Computed values

Calculations on K3NaP2O6F2 [P-3m1] with r2SCAN yield a frequency of the most intense IR-active phonon of 1163 cm^-1, an integrated molar absorption coefficient of the strongest IR band of 2514 km/mol, a total infrared intensity of 4878 km/mol and a maximum polar LO phonon wavenumber of 1223 cm^-1. With r2SCAN, we obtain for Ca2Au3Ga4Bi [P-4m2] an ε2^inter(3 eV) of 14 and an ε2^inter(5 eV) of 5.2. Calculations on Y₂Sc₂Sn₂C [I4/mmm] with HSE06 yield a computed band gap of 0.00 eV. With HSE06, we obtain for a F(O) center in glassy O₀.₅₇₁₄In₀.₁₄₂₉Ga₀.₁₄₂₉Zn₀.₁₄₂₉ (remark: this method failed its lab check; a learned potential made the glass; only 2 of 6 sites gave a value) a standard deviation of the (+1/-1) charge transition level above the VBM across sites of 0.03 eV. With r2SCAN, we obtain for Hf3TiPd2 [P4mm] (-2.4% biaxial strain in the (001) plane) a density of states within about 0.2 eV of the Fermi energy of 0.671 states/eV per atom and an average in-plane stress (tensile positive) of -2.547 GPa. With r2SCAN, we obtain for Nb₃AuC [Cmcm] a K0 of 209 GPa. With HSE06+BSE, we obtain for InCl3 [Immm] (at 2 GPa) a binding energy E_bind of the lowest momentum-direct exciton of 0.678 eV, a first bright exciton energy EX of 3.162 eV and a n_BSE(589 nm) of 2.101. Calculations on the Mg(Al)–F(O) center in rhombohedral lanthanum aluminate with r2SCAN (remark: a level of F_O–Mg_Al may be missing) yield a binding energy Eb for (F(O)–Mg(Al))× from F(O)• + Mg(Al)′ (positive if bound) of 0.41 eV.